amorphous Si4O5N2, interstitial Li, mean over sites, Fermi level at the valence band's top, against bcc Li | r2SCAN meta-GGA (remark: the same calculation in HSE06 failed its lab check in oxides; a learned potential made the glass) | formation energy in charge state +1: -3.26 eV | formation energy in charge state 0: -0.01 eV
amorphous Ca70Zr20La10 | r2SCAN meta-GGA (remark: a learned potential made the glass; the alloy has partly unmixed; some cells are partly ordered; this method failed its lab check) | thermal conductivity (electronic + lattice) at 300 K: 5.80 W/m·K | electronic thermal conductivity at 300 K: 5.44 W/m·K | κ_lat at T = 300 K: 0.36 W/m·K
CsAgO₂ (C2/c) | HSE06 hybrid DFT | computed band gap: 2.94 eV
Na₂RbPS₄ (I4̄2m) | SG4 | harmonic average of the effective mass of holes over crystal directions: 1.590 m_0 | VRH shear modulus G: 9.63 GPa | Hill Young's modulus E_H: 25.34 GPa | elastic stiffness c11: 49.20 GPa | elastic stiffness c12: 15.96 GPa